First-principles data

When Al₃PtLa in I4mm is calculated with r²SCAN, the convex hull distance ΔE_hull is 0.0 meV per atom, the cohesion energy is 5.00 eV atom⁻¹, the Fermi-level density of states is 0.48 per eV per atom, the γ_band is 5.65 mJ/(mol K²), the mass density is 6.75 g/cm³ and the formation energy with SOC is -0.919 eV atom⁻¹. We ran r²SCAN on W₂Ta₃Ti₂ in C2/m and found that its convex hull distance ΔE_hull is 69 meV per atom, its cohesion energy is 7.02 eV atom⁻¹, its Fermi-level density of states is 1.15 per eV per atom, its γ_band is 18.97 mJ/(mol K²), its mass density is 14.02 g/cm³ and its formation energy with SOC is 0.005 eV atom⁻¹. When Rh₃Mn₂Nb in Cmmm is calculated with r²SCAN, the convex hull distance ΔE_hull is 0.0 meV per atom, the cohesion energy is 5.38 eV atom⁻¹, the Fermi-level density of states is 0.46 per eV per atom, the γ_band is 6.48 mJ/(mol K²) and the mass density is 9.54 g/cm³. When MgLa₅Te₈ in I4̄ is calculated with r²SCAN+rVV10, the convex hull distance ΔE_hull is 47 meV per atom, the cohesion energy is 4.78 eV atom⁻¹, the Fermi-level density of states is 0.49 per eV per atom, the γ_band is 16.1 mJ/(mol K²), the mass density is 6.47 g/cm³ and the formation energy with SOC is -1.703 eV atom⁻¹. We ran r²SCAN on ordered Zr₀.₅Ti₀.₅Ni in P2₁/m and found that its convex hull distance ΔE_hull is 5 meV per atom, its cohesion energy is 5.34 eV atom⁻¹, its Fermi-level density of states is 0.61 per eV per atom, its γ_band is 2.86 mJ/(mol K²) and its mass density is 7.08 g/cm³. We ran r²SCAN on SrGaSn3 in C2/m and found that its convex hull distance ΔE_hull is 117 meV per atom, its cohesion energy is 3.16 eV atom⁻¹, its Fermi-level density of states is 0.39 per eV per atom, its γ_band is 4.55 mJ/(mol K²), its mass density is 6.11 g/cm³ and its formation energy with SOC is -0.274 eV atom⁻¹. When FeLaGe₂ in P1̄ is calculated with r²SCAN, the convex hull distance ΔE_hull is 45 meV per atom, the cohesion energy is 4.64 eV atom⁻¹, the Fermi-level density of states is 0.41 per eV per atom, the γ_band is 3.88 mJ/(mol K²) and the mass density is 6.97 g/cm³. When Sc3Hf in Imm2 is calculated with r²SCAN, the convex hull distance ΔE_hull is 38 meV per atom, the cohesion energy is 4.57 eV atom⁻¹, the Fermi-level density of states is 0.95 per eV per atom, the γ_band is 9.00 mJ/(mol K²), the mass density is 5.43 g/cm³ and the formation energy with SOC is 0.033 eV atom⁻¹. We ran r²SCAN on FePd2Se2 in Ibam and found that its convex hull distance ΔE_hull is 90 meV per atom, its cohesion energy is 3.84 eV atom⁻¹, its Fermi-level density of states is 0.47 per eV per atom, its γ_band is 5.60 mJ/(mol K²) and its mass density is 8.49 g/cm³. We ran r²SCAN on Sn₃Ru₂Ti₃ in P6̄2m and found that its convex hull distance ΔE_hull is 99 meV per atom, its cohesion energy is 4.97 eV atom⁻¹, its Fermi-level density of states is 0.36 per eV per atom, its γ_band is 6.72 mJ/(mol K²), its mass density is 8.22 g/cm³ and its formation energy with SOC is -0.414 eV atom⁻¹. When Pd₁₄FeMn in P4/mmm is calculated with r²SCAN, the convex hull distance ΔE_hull is 10 meV per atom, the cohesion energy is 4.23 eV atom⁻¹, the Fermi-level density of states is 0.87 per eV per atom, the γ_band is 32.6 mJ/(mol K²) and the mass density is 11.24 g/cm³. When SnZr₂ in P6₃/mmc is calculated with r²SCAN, the convex hull distance ΔE_hull is 30 meV per atom, the cohesion energy is 5.41 eV atom⁻¹, the Fermi-level density of states is 0.24 per eV per atom, the γ_band is 1.71 mJ/(mol K²), the mass density is 7.54 g/cm³ and the formation energy with SOC is -0.534 eV atom⁻¹. When Cu₆As in R3̄m is calculated with r²SCAN, the convex hull distance ΔE_hull is 65 meV per atom, the cohesion energy is 3.68 eV atom⁻¹, the Fermi-level density of states is 0.24 per eV per atom, the γ_band is 3.99 mJ/(mol K²) and the mass density is 8.82 g/cm³. In the lab, Cu6As (algodonite, P63/mmc) shows a density of 8.38 g/cm³. When CuTl₂RbCl₅ in I4/mcm is calculated with r²SCAN+rVV10, the convex hull distance ΔE_hull is 32 meV per atom, the cohesion energy is 3.12 eV atom⁻¹, the Fermi-level density of states is 0.40 per eV per atom, the γ_band is 8.46 mJ/(mol K²), the mass density is 5.06 g/cm³ and the formation energy with SOC is -1.276 eV atom⁻¹. When AuAg₂BaBr₈ in P1̄ is calculated with r²SCAN+rVV10, the convex hull distance ΔE_hull is 58 meV per atom, the cohesion energy is 2.82 eV atom⁻¹, the Fermi-level density of states is 0.29 per eV per atom, the γ_band is 8.2 mJ/(mol K²), the mass density is 5.33 g/cm³ and the formation energy with SOC is -0.804 eV atom⁻¹. We ran r²SCAN on Ta₄RuS₈ in P6₃/mmc and found that its convex hull distance ΔE_hull is 0.0 meV per atom, its cohesion energy is 5.93 eV atom⁻¹, its Fermi-level density of states is 0.20 per eV per atom, its γ_band is 6.1 mJ/(mol K²), its mass density is 7.84 g/cm³ and its formation energy with SOC is -1.176 eV atom⁻¹. We ran r²SCAN on ordered Hf₀.₅Zr₀.₅P in P6₃mc and found that its convex hull distance ΔE_hull is 0.0 meV per atom, its cohesion energy is 6.21 eV atom⁻¹, its Fermi-level density of states is 0.29 per eV per atom, its γ_band is 1.36 mJ/(mol K²), its mass density is 7.51 g/cm³ and its formation energy with SOC is -1.500 eV atom⁻¹. We ran r²SCAN on Au₃Ca₂Sb in Fmmm and found that its convex hull distance ΔE_hull is 40 meV per atom, its cohesion energy is 3.63 eV atom⁻¹, its Fermi-level density of states is 0.36 per eV per atom, its γ_band is 5.04 mJ/(mol K²), its mass density is 9.08 g/cm³ and its formation energy with SOC is -0.804 eV atom⁻¹. When Al₂Au₃Zr in P6₃/mmc is calculated with r²SCAN, the convex hull distance ΔE_hull is 49 meV per atom, the cohesion energy is 4.37 eV atom⁻¹, the Fermi-level density of states is 0.44 per eV per atom, the γ_band is 6.18 mJ/(mol K²), the mass density is 11.61 g/cm³ and the formation energy with SOC is -0.549 eV atom⁻¹. When Pd₉VMg₂ in P4/mmm is calculated with r²SCAN, the convex hull distance ΔE_hull is 8 meV per atom, the cohesion energy is 4.17 eV atom⁻¹, the Fermi-level density of states is 0.84 per eV per atom, the γ_band is 23.6 mJ/(mol K²) and the mass density is 9.79 g/cm³. When Ga₄RhNi₂La in R3̄m is calculated with r²SCAN, the convex hull distance ΔE_hull is 75 meV per atom, the cohesion energy is 4.33 eV atom⁻¹, the Fermi-level density of states is 0.41 per eV per atom, the γ_band is 7.68 mJ/(mol K²) and the mass density is 7.97 g/cm³. We ran r²SCAN on Co₅NbSc₄ in P4/mmm and found that its convex hull distance ΔE_hull is 17 meV per atom, its cohesion energy is 4.89 eV atom⁻¹, its Fermi-level density of states is 0.46 per eV per atom, its γ_band is 10.8 mJ/(mol K²) and its mass density is 6.11 g/cm³. We ran r²SCAN on Ca2ZnSn3 in P63/mmc and found that its convex hull distance ΔE_hull is 32 meV per atom, its cohesion energy is 3.11 eV atom⁻¹, its Fermi-level density of states is 0.10 per eV per atom, its γ_band is 1.44 mJ/(mol K²), its mass density is 5.03 g/cm³ and its formation energy with SOC is -0.539 eV atom⁻¹. When Al₂Ca₃Si₂ in Immm is calculated with r²SCAN, the convex hull distance ΔE_hull is 6 meV per atom, the cohesion energy is 3.75 eV atom⁻¹, the Fermi-level density of states is 0.24 per eV per atom, the γ_band is 4.06 mJ/(mol K²) and the mass density is 2.23 g/cm³.